Calculated properties

Sr2ZnMoO6 (space group I4/m) | derived from HSE06, and from the study of doping limits (r2SCAN, against HSE06's band edges) | doping-limit window width: 2.21 eV
CsAl2SbTe2 (space group P-4m2) | derived from HSE06, and from the study of doping limits (r2SCAN+rVV10, against HSE06's band edges) | doping-limit window width: 1.65 eV